DFT results

DFT-r2SCAN run on tetragonal Bi₂SrRbO₆ in No. 123 finished: minimum plasma energy over polarizations = 3.51 eV, solar absorptivity of a planar surface = 63 %
DFT-r2SCAN run on Nb2CuZn3 in R-3m finished: formation enthalpy = -0.17 eV per atom
DFT-r2SCAN run on tetragonal WBa₂O₅ in No. 99 finished: total magnetic moment per atom = 0.00 μB/atom
DFT-r2SCAN run on orthorhombic V₃AsN in No. 63 finished: total magnetic moment per atom = 0.00 μB/atom
DFT-PBEsol run on B1 scandium arsenide finished: Drude plasma energy ħω_p averaged over directions = 3.141 eV, product of resistivity and electron mean free path, averaged over directions = 37.11 10⁻¹⁶ Ω m², VRH Poisson's ratio = 0.241, longitudinal acoustic velocity (polycrystalline average) = 5.830 km/s, shear sound speed (polycrystalline) = 3.406 km/s, elastic Debye temperature θ_D = 415.8 K
harmonic phonons (r²SCAN, with PBE+U's Born charges) run on rhombohedral MnCa₄O₆ in No. 167, element: Ca finished: min ω_opt(Γ) (r2SCAN, < 0 if imaginary) = 119 cm^-1, r2SCAN maximum zone-center phonon frequency without the nonanalytic correction = 623 cm^-1, lowest wavenumber of the cell-doubling phonons calculated with r2SCAN (negative if imaginary) = 89 cm^-1, largest imaginary phonon frequency (r2SCAN, given as negative, 0 if none) = 0 cm^-1, highest r2SCAN phonon frequency = 625 cm^-1, average phonon frequency (r2SCAN) = 333 cm^-1
HSEsol run on tetragonal InCsI₄ in No. 88 finished: calculated E_g^dir = 3.26 eV, ρ = 4.20 g/cm³
DFT-r2SCAN run on tetragonal CoNiAc₂O₆ in No. 123 finished: maximum magnetic moment on an individual atom = 1.44 μ_B, volume magnetization μ_0M = 0.30 T, modulus of the electron spin polarization P(E_F) = 50 %, energy advantage of parallel spin alignment over the best alternative arrangement = 17 meV per magnetic atom